Calculated properties

- triclinic MnAl$_2$Se$_3$S (P1), (0 0 1) surface, outermost layer a half-occupied layer of Al, subsurface 2 Se and, on the other side, outermost layer a half-occupied layer of Al, subsurface SeS: DFT-r2SCAN mean surface energy 0.77 J/m², filled surface states above valence top 1.63 eV, empty surface states below conduction bottom 0.25 eV, mean tensile surface stress averaged over directions -0.2 N/m